DFT results

We ran r2SCAN with HSE06 band edges on vanadium on the magnesium site in tetragonal MgGa2SiN4 in No. 121 (under the most favorable growth conditions for the defect) and found that its defect formation energy at the valence band maximum (q = +3) is -3.14 eV, its defect formation energy at the valence band maximum (q = +2) is -2.78 eV, its defect formation energy at the valence band maximum (q = +1) is -1.33 eV, its defect formation energy at the valence band maximum (q = 0) is 2.02 eV and its defect formation energy at the valence band maximum (q = -1) is 6.44 eV.
When a vacancy on the bismuth sublattice in monoclinic Bi3SbTe6 in No. 11 (2e (0.42, 0.25, 0.86), under optimal growth conditions for forming this defect) is calculated with r2SCAN+rVV10 with HSE06 band edges (remark: further charges may be stable), the defect formation energy at the valence band maximum (q = +3) is -0.03 eV, the defect formation energy at the valence band maximum (q = +1) is 0.45 eV, the defect formation energy at the valence band maximum (q = -1) is 1.46 eV, the defect formation energy at the valence band maximum (q = -2) is 2.20 eV and the defect formation energy at the valence band maximum (q = -3) is 2.27 eV.
We ran r2SCAN with HSE06 band edges on Fe on Zn's site in 6H-ZnS in P63mc (site 2b at 1/3 2/3 0.83, in the growth that favours it most) (remark: further charges may be stable) and found that its defect formation energy at the valence band maximum (q = +1) is -0.85 eV, its defect formation energy at the valence band maximum (q = 0) is 0.26 eV and its defect formation energy at the valence band maximum (q = -1) is 3.11 eV.
When N on O's site in Sc2WO6 in P42/mnm (site 8j at 0.31 0.31 0.35, in the growth that favours it most) is calculated with r2SCAN with HSE06 band edges, the defect formation energy at the valence band maximum (q = 0) is 3.18 eV and the defect formation energy at the valence band maximum (q = -1) is 4.40 eV.
When nitrogen on the phosphorus site in wurtzite BP in No. 186 (under the most favorable growth conditions for the defect) is calculated with r2SCAN with HSE06 band edges, the defect formation energy at the valence band maximum (q = 0) is 3.23 eV and the defect formation energy at the valence band maximum (q = -1) is 5.53 eV.
We ran r2SCAN with HSE06 band edges on Ag on In's site in Ag2InGaS4 in I-4 (in the growth that favours it most) and found that its defect formation energy at the valence band maximum (q = -2) is 3.19 eV.
When an aluminum interstitial in monoclinic Al4TiO8 in No. 12 (under the most favorable growth conditions for the defect) is calculated with r2SCAN with HSE06 band edges (remark: further charges may be stable), the defect formation energy at the valence band maximum (q = +3) is -8.51 eV and the defect formation energy at the valence band maximum (q = +2) is -5.88 eV.
When sodium on the barium site in fluorite-type BaF2 (under the most favorable growth conditions for the defect) is calculated with r2SCAN with HSE06 band edges (remark: further charges may be stable), the defect formation energy at the valence band maximum (q = -1) is 3.65 eV.